Computed values

Within WC, AlB2-type NbB2 (uniaxial strain ε = -0.5% along [0001]) is found to have a cell volume per atom of 9 Å³/atom.
GdWH8 in I4mm was studied in r²SCAN, where its cell volume per atom equals 9 Å³/atom.
Within r²SCAN, MgRh3Al2 in P-3m1 is found to have a cell volume per atom of 14 Å³/atom.
HfZr2C3 in #164 was studied in GGA-PBEsol, where its cell volume per atom equals 13 Å³/atom.